Simulation summary

Crystal	Symmetry	Theory	Remark	net magnetisation per formula unit [μ_B]
tetragonal La3ScMg2	P4/mmm, tetragonal	r²SCAN	-	0.21
hexagonal Sc6RuTe2	P-62m, hexagonal	LDA	-	0.00
Ca2Fe2Si2C	C2/m	r²SCAN	-	0.00
tetragonal KMnSe2	I-4m2, tetragonal	r²SCAN	-	4.0
GdCo2IrPt2	Imma	PBEsol	another spin order may be lower	9.14
orthorhombic Ni4In	Imma, orthorhombic	LDA	another spin order may be lower	0.75
hexagonal AuCd3	P63cm, hexagonal	r²SCAN	-	0.00
monoclinic RbTiSe2	C2/c, monoclinic	HSE06	other calculations of this phase find no net moment	1.0
monoclinic Hf2MoO6	C2/m, monoclinic	HSE06	another spin order may be lower	2.00
cubic PbOsO3	Fd-3m, cubic	r²SCAN	-	0.00
L12 VCo3	-	r²SCAN	-	1.8
monoclinic Ta2CoMo6	C2/m, monoclinic	PBEsol	another spin order may be lower	1.63
cubic praseodymium hexaboride	Pm-3m, cubic	PBEsol	other calculations of this phase find no net moment	2.28
trigonal Mo3Co4Sn2	P-3m1, trigonal	SCAN+rVV10	another spin order may be lower	6.78
orthorhombic BaCdS2	Pmc21, orthorhombic	r²SCAN+rVV10	-	0.00
trigonal Ni2TeS3	P-3m1, trigonal	r²SCAN+rVV10	-	0.00